{"compound": "Al4 Fe1 La1", "space_group": "Pmma", "method": "DFT-PBEsol", "volume of the conventional unit cell [Å³]": 214.4, "number of atoms in the cell": 12}
{"compound": "ordered HgSe0.5Te0.5", "space_group": "P3m1", "method": "DFT (LDA)", "volume of the conventional unit cell (4 atoms) [Å³]": 122.3}